{"compound": "Ca4P2ClI", "space_group": "No. 166", "method": "PET-OMat-S (machine-learned potential)", "minimum optical phonon frequency ω_min at the Γ point (imaginary modes negative) [1/cm]": 45.46}
{"compound": "film of V3Ge(110) (Pm-3n) on CaH2(100) (Pnma)", "method": "r²SCAN+rVV10", "shortest nearest-neighbour distance across the interface [Å]": 1.79, "dipole potential step across the interface [eV]": 1.07}
{"compound": "Zr4RhBi2", "space_group": "No. 140", "method": "r2SCAN meta-GGA", "reflectance dip wavelength [nm]": 440, "reflectance at the dip [%]": 43}
{"compound": "Tl3La2BiTe6", "space_group": "No. 12", "method": "r²SCAN+rVV10", "6s orbital population per Tl atom (occupied states)": 1.9, "DOS-weighted average of E − E_VBM over occupied Tl 6s states [eV]": -4.95, "6p orbital population per Tl atom (occupied states)": 1.1, "5d orbital population per La atom (occupied states)": 1.8, "4f orbital population per La atom (occupied states)": 0.2, "DOS-weighted average of E − E_VBM over occupied La 4f states [eV]": -1.44}
{"compound": "BaSrNi4Ge2", "space_group": "No. 187", "method": "r2SCAN meta-GGA", "nearest-neighbour bond length d(Ni–Ge) [Å]": 2.40, "nearest-neighbour bond length d(Sr–Ni) [Å]": 2.95, "nearest-neighbour bond length d(Ba–Ni) [Å]": 3.11}
{"compound": "film of ZrTe3(001) (P2_1/m) on NiSb(10-11) (P6_3/mmc)", "method": "r²SCAN+rVV10", "ideal work of separation (W_sep) [J m-2]": 1.43, "shortest nearest-neighbour distance across the interface [Å]": 2.44, "contact potential across the interface [eV]": 0.362}
{"compound": "Na9Ir8O24", "space_group": "No. 148", "method": "r2SCAN meta-GGA", "net magnetic moment μ [Bohr magnetons per atom]": 0.1}
{"compound": "La4Bi2O", "space_group": "No. 129", "method": "r²SCAN+rVV10", "remark": "the magnetic order is undecided", "largest local moment [μB]": 0.35, "saturation magnetization [T]": 0.08, "magnitude of the spin polarisation P at the Fermi energy [%]": 3}
{"compound": "BiTeO4", "space_group": "C2", "system": "holes", "method": "r²SCAN with spin–orbit coupling", "thermopower at 600 K for a doping level of 1e+18 cm⁻³ [uV/K]": 732, "thermopower at 600 K for a doping level of 1e+19 cm⁻³ [uV/K]": 533, "thermopower at 600 K for a doping level of 1e+20 cm⁻³ [uV/K]": 336, "thermopower at 600 K for a doping level of 1e+21 cm⁻³ [uV/K]": 145}
{"compound": "R-3 La4Ti3O12(0001) on Pnma NdBO3(011)", "method": "r²SCAN+rVV10 with HSE06 band edges", "remark": "4f levels left out", "valence band step from NdBO3 to La4Ti3O12 [eV]": -0.11, "conduction band step from NdBO3 to La4Ti3O12 [eV]": -2.03}
{"compound": "Y2MoO6", "space_group": "No. 136", "method": "r2SCAN meta-GGA", "K/G": 2.47, "longitudinal wave speed cL [km s⁻¹]": 7.23, "shear-wave speed cs [km s⁻¹]": 3.71, "average speed of sound [km s⁻¹]": 4.15, "Debye temperature θD [K]": 519, "minimum lattice thermal conductivity [W/m·K]": 1.4}
{"compound": "La2Mg6Ge3", "space_group": "No. 189", "method": "r2SCAN meta-GGA", "average QTAIM atomic volume of La [Å³]": 25.7, "average QTAIM atomic volume of Mg [Å³]": 9.1, "average QTAIM atomic volume of Ge [Å³]": 42.7}